DFT results

Within r2SCAN+U ΔSCF, scaled to measurement, La7Gd9Si8O40 [P1] is found to have an E_abs(Ce³⁺, lowest 4f→5d) of 3.61 eV and a Ce³⁺ 5d → 4f emission band position of 2.97 eV.